We ran vdW-DF-cx on SrPd$_5$ (P6/mmm) and found that its cell volume is 109.1 Å³, its number of formula units Z is 1 and its volume per atom is 18.18 Å³.
When MnRuIrSn$_7$ (Fmm2) is calculated with DFT (PBE), the cell volume is 1709 Å³ and the number of atoms in the cell is 80.
When NaCuHgHfSSe$_3$ (P1) is calculated with r2SCAN meta-GGA, the cell volume (Z = 1) is 210.8 Å³.
When HfRhSi (P-62m) is calculated with DFT (PBEsol), the cell volume is 138.5 Å³ and the number of atoms in the cell is 9.
We ran r2SCAN meta-GGA on NbMo6S8 (R-3) and found that its cell volume (hexagonal axes) is 779.4 Å³ and its number of atoms in the cell is 45.
We ran r2SCAN meta-GGA on TaTiPd$_4$Zn$_2$ (Cmmm) and found that its cell volume (Z = 2) is 237.2 Å³.
When Sc2CdGa (Fm-3m) is calculated with r2SCAN meta-GGA, the cell volume is 322.9 Å³ and the number of formula units Z is 4.
When SrAgF4 (I41/a) is calculated with r2SCAN meta-GGA, the cell volume is 357.8 Å³ and the number of atoms in the cell is 24.
We ran r2SCAN meta-GGA on Pd$_2$PtAl$_6$ (Immm) and found that its cell volume is 308.3 Å³, its number of atoms in the cell is 18 and its volume per atom is 17.13 Å³.
When TiNbAlB$_6$ (P$\bar{6}$m2) is calculated with r2SCAN meta-GGA, the cell volume (Z = 1) is 78.12 Å³.
When Sc2GaP3 (P-6m2) is calculated with DFT-LDA, the cell volume (6 atoms) is 104.9 Å³.
We ran DFT (PBE) on Co4Al3Fe (P4/mmm) and found that its cell volume (8 atoms) is 93.36 Å³.
We ran PET-MAD-S 1.6 (machine-learned potential) on hcp tantalum and found that its cell volume (2 atoms) is 37.01 Å³.
When Cs$_2$SnF$_6$ (cesium hexafluorostannate) (P$\bar{3}$m1) is calculated with optB88-vdW, the cell volume (Z = 1) is 173.2 Å³.
We ran rev-vdW-DF2 on Ge$_2$SbGaS$_5$ (P3m1) and found that its cell volume is 186.8 Å³ and its number of formula units Z is 1.
When Y$_5$PtTe$_4$ (I4/mmm) is calculated with PET-OMat-S (machine-learned potential), the cell volume (20 atoms) is 569.7 Å³.
We ran DFT (PBEsol) on Ta$_2$NbRu$_3$GeSi$_2$ (Amm2) and found that its cell volume is 264.7 Å³, its number of atoms in the cell is 18 and its volume per atom is 14.71 Å³.
We ran OFR2 on CaYRh$_2$ (P4/mmm) and found that its cell volume (4 atoms) is 78.03 Å³ and its volume per atom is 19.51 Å³.
When Pb$_2$GeTeSe$_2$ (C2/m) is calculated with PET-OMAD-S (machine-learned potential), the cell volume is 329.4 Å³, the number of formula units Z is 2 and the volume per atom is 27.45 Å³.
We ran r2SCAN+rVV10 on Ba$_7$Al$_4$Bi$_9$ (Pmmn) and found that its cell volume (Z = 2) is 1486 Å³.
We ran r2SCAN meta-GGA on ScRh$_6$SiAs$_3$ (P$\bar{6}$m2) and found that its cell volume (11 atoms) is 163.7 Å³.
We ran DFT (PBEsol) on Cs₂InBiI₆ (Fm3̄m, No. 225) and found that its cell volume (Z = 4) is 1896 Å³.
When K$_2$PaF$_7$ (potassium heptafluoroprotactinate(V)) (C2/c) is calculated with r2SCAN+rVV10, the cell volume is 594.0 Å³ and the number of atoms in the cell is 40.
When Mn$_3$Cr$_5$Co (Imm2) is calculated with MACE-MPA-0 (machine-learned potential), the cell volume (Z = 2) is 209.4 Å³.